La3MnPO3Te in P4/nmm | HSE06 | volume of the conventional unit cell (Z = 2) 371.5 Å³ | volume per atom 20.64 Å³